Simulation summary

Calculations on Pd₁₃Tl₃ (Amm2) with DFT (r2SCAN) yield a cell volume (32 atoms) of 518.1 Å³.